DFT results

1. B3 AlSb: HSEsol net magnetisation 0.00 μB per formula unit